Calculated properties

chalcopyrite CuGaTe₂, carriers: holes by PBEsol, with HSE06's band energies → acoustic-phonon contribution to the hole resistivity, to the nearest 5% 10 %, density of states effective mass m*d of holes from HSE06 bands 0.40 mₑ